Computed values

InAl3Sb4 (Cm); DFT (PBEsol); lowest ω_opt(Γ) (< 0 if imaginary): 38.44 1/cm